C8H9NO2S [P-1] by r²SCAN+rVV10 -> electrons per atom (filled shells, N 2p) 3.9, band centre from the valence band top (filled shells, N 2p) -7.90 eV, electrons per atom (filled shells, S 3p) 3.9, band centre from the valence band top (filled shells, S 3p) -2.79 eV
TiCoGe [P-62m] by r2SCAN -> electrons per atom (filled shells, Ge 4p) 3.1, band centre from the Fermi level (filled shells, Ge 4p) -4.15 eV
YNiSn2 [Pnma] by r2SCAN -> electrons per atom (filled shells, Y 4d) 2.2, band centre from the Fermi level (filled shells, Y 4d) -2.38 eV, electrons per atom (filled shells, Ni 3d) 8.9, band centre from the Fermi level (filled shells, Ni 3d) -1.97 eV, electrons per atom (filled shells, Sn 5s) 1.4, band centre from the Fermi level (filled shells, Sn 5s) -7.57 eV
RhRuNbO6 [P-31c] by r2SCAN -> electrons per atom (filled shells, Rh 4d) 7.3, band centre from the Fermi level (filled shells, Rh 4d) -3.33 eV, electrons per atom (filled shells, Ru 4d) 5.8, band centre from the Fermi level (filled shells, Ru 4d) -3.69 eV, electrons per atom (filled shells, Nb 4d) 2.6, band centre from the Fermi level (filled shells, Nb 4d) -5.39 eV
La2Y2In3 [Cmmm] by r2SCAN -> electrons per atom (filled shells, In 5s) 1.2, band centre from the Fermi level (filled shells, In 5s) -5.64 eV, electrons per atom (filled shells, In 5p) 2.1, band centre from the Fermi level (filled shells, In 5p) -1.96 eV
G-phase Ti6Ni16Ge7 by r2SCAN -> electrons per atom (filled shells, Ti 3d) 2.9, band centre from the Fermi level (filled shells, Ti 3d) -1.96 eV, electrons per atom (filled shells, Ni 3d) 8.9, band centre from the Fermi level (filled shells, Ni 3d) -2.29 eV, electrons per atom (filled shells, Ge 4s) 1.4, band centre from the Fermi level (filled shells, Ge 4s) -10.22 eV
TbP5O14 [P2_1/c] by r2SCAN -> electrons per atom (filled shells, Tb 5d) 1.1, band centre from the valence band top (filled shells, Tb 5d) -3.76 eV, electrons per atom (filled shells, P 3p) 1.1, band centre from the valence band top (filled shells, P 3p) -5.96 eV, electrons per atom (filled shells, O 2p) 4.9, band centre from the valence band top (filled shells, O 2p) -3.07 eV
MgAg2Al [Fm-3m] by r2SCAN -> electrons per atom (filled shells, Ag 4d) 9.8, band centre from the Fermi level (filled shells, Ag 4d) -5.86 eV, electrons per atom (filled shells, Al 3p) 3.2, band centre from the Fermi level (filled shells, Al 3p) -3.29 eV
rutile-type palladium(II) fluoride by r2SCAN -> electrons per atom (filled shells, Pd 4d) 8.3, band centre from the valence band top (filled shells, Pd 4d) -1.92 eV, electrons per atom (filled shells, F 2p) 5.6, band centre from the valence band top (filled shells, F 2p) -4.47 eV
BaIrAl4 [Pmma] by r2SCAN -> electrons per atom (filled shells, Ba 5p) 5.9, band centre from the Fermi level (filled shells, Ba 5p) -13.49 eV, electrons per atom (filled shells, Ir 5d) 8.2, band centre from the Fermi level (filled shells, Ir 5d) -3.39 eV, electrons per atom (filled shells, Al 3p) 2.3, band centre from the Fermi level (filled shells, Al 3p) -3.17 eV
NiB12H12 [C2/c] by r²SCAN+rVV10 -> electrons per atom (filled shells, Ni 3d) 8.4, band centre from the valence band top (filled shells, Ni 3d) -2.45 eV, electrons per atom (filled shells, B 2p) 2.4, band centre from the valence band top (filled shells, B 2p) -3.29 eV, electrons per atom (filled shells, H 1s) 0.9, band centre from the valence band top (filled shells, H 1s) -3.37 eV
KAu3SeS [P3m1] by r²SCAN+rVV10 -> electrons per atom (filled shells, K 3p) 6.0, band centre from the valence band top (filled shells, K 3p) -14.48 eV, electrons per atom (filled shells, Au 5d) 9.6, band centre from the valence band top (filled shells, Au 5d) -3.85 eV, electrons per atom (filled shells, Se 4p) 4.7, band centre from the valence band top (filled shells, Se 4p) -3.47 eV
C15H12F2O2 [P-1] by r²SCAN+rVV10 -> electrons per atom (filled shells, C 2p) 2.7, band centre from the valence band top (filled shells, C 2p) -4.76 eV, electrons per atom (filled shells, H 1s) 0.7, band centre from the valence band top (filled shells, H 1s) -5.33 eV, electrons per atom (filled shells, O 2p) 4.4, band centre from the valence band top (filled shells, O 2p) -3.65 eV
Ag3ZnGa [C2/m] by r2SCAN -> electrons per atom (filled shells, Ag 4d) 9.8, band centre from the Fermi level (filled shells, Ag 4d) -5.02 eV, electrons per atom (filled shells, Zn 3d) 10, band centre from the Fermi level (filled shells, Zn 3d) -7.68 eV, electrons per atom (filled shells, Ga 4s) 1.3, band centre from the Fermi level (filled shells, Ga 4s) -6.50 eV
SrY4S5 [C2/m] by r2SCAN -> electrons per atom (filled shells, Y 4d) 2.2, electrons per atom (filled shells, S 3p) 4.8, band centre from the Fermi level (filled shells, S 3p) -5.32 eV
GdYPt4Sn2 [P-6m2] by r2SCAN -> electrons per atom (filled shells, Gd 5d) 2.1, band centre from the Fermi level (filled shells, Gd 5d) -2.90 eV, electrons per atom (filled shells, Gd 4f) 7.1, band centre from the Fermi level (filled shells, Gd 4f) -5.00 eV, electrons per atom (filled shells, Y 4d) 2.0, band centre from the Fermi level (filled shells, Y 4d) -2.88 eV
PdSbTe [P21/c] by r²SCAN+rVV10 -> electrons per atom (filled shells, Te 5s) 1.8, band centre from the Fermi level (filled shells, Te 5s) -11.92 eV, electrons per atom (filled shells, Te 5p) 4.2, band centre from the Fermi level (filled shells, Te 5p) -3.65 eV
Mg3Ga3Al [C2/m] by r2SCAN -> electrons per atom (filled shells, Ga 4s) 1.3, band centre from the Fermi level (filled shells, Ga 4s) -6.49 eV, electrons per atom (filled shells, Ga 4p) 2.9, band centre from the Fermi level (filled shells, Ga 4p) -2.95 eV, electrons per atom (filled shells, Al 3p) 2.3, band centre from the Fermi level (filled shells, Al 3p) -4.09 eV
Sc2Zn2Ga [C2/m] by r2SCAN -> electrons per atom (filled shells, Ga 4p) 3.3, band centre from the Fermi level (filled shells, Ga 4p) -2.56 eV
CsB3O3F2(OH)2 [P21/c] by r2SCAN -> electrons per atom (filled shells, Cs 5p) 6.0, band centre from the valence band top (filled shells, Cs 5p) -4.88 eV, electrons per atom (filled shells, H 1s) 0.4, band centre from the valence band top (filled shells, H 1s) -6.01 eV, electrons per atom (filled shells, B 2p) 1.0, band centre from the valence band top (filled shells, B 2p) -4.49 eV
C16H11ClOSe [P-1] by r²SCAN+rVV10 -> electrons per atom (filled shells, C 2p) 2.8, band centre from the valence band top (filled shells, C 2p) -4.77 eV, electrons per atom (filled shells, H 1s) 0.7, band centre from the valence band top (filled shells, H 1s) -5.93 eV, electrons per atom (filled shells, O 2p) 4.8, band centre from the valence band top (filled shells, O 2p) -2.12 eV
EuPdGe3 [I4mm] by r2SCAN -> electrons per atom (filled shells, Eu 5d) 1.7, band centre from the Fermi level (filled shells, Eu 5d) -3.77 eV, electrons per atom (filled shells, Eu 4f) 6.8, band centre from the Fermi level (filled shells, Eu 4f) -0.47 eV, electrons per atom (filled shells, Pd 4d) 9.2, band centre from the Fermi level (filled shells, Pd 4d) -4.06 eV
InTe2O5F [C2221] by r2SCAN -> electrons per atom (filled shells, Te 5p) 1.9, band centre from the valence band top (filled shells, Te 5p) -4.08 eV, electrons per atom (filled shells, O 2p) 5.0, band centre from the valence band top (filled shells, O 2p) -2.50 eV, electrons per atom (filled shells, F 2p) 5.6, band centre from the valence band top (filled shells, F 2p) -3.46 eV
Rb2Mg3S4 [Ibam] by r²SCAN+rVV10 -> electrons per atom (filled shells, Rb 4p) 6.0, band centre from the valence band top (filled shells, Rb 4p) -9.92 eV, electrons per atom (filled shells, S 3p) 5.4, band centre from the valence band top (filled shells, S 3p) -1.15 eV